{"formula": "NaHgSe", "sg": "C2/m", "case": "uniaxially strained by +2% along [001], zero transverse strain", "xc": "PBEsol", "reciprocal of the direction-averaged inverse hole effective mass [mₑ]": 0.507, "ΔE vs. the undeformed cell [meV atom⁻¹]": 0.429, "σ_uniaxial (tensile > 0) [GPa]": 0.387}
{"formula": "ZrPt5Si", "sg": "P4/mmm", "xc": "r2SCAN", "DOS(E_F) (with SOC) [per eV per atom]": 0.17, "cohesive energy with SOC [eV/atom]": 6.11}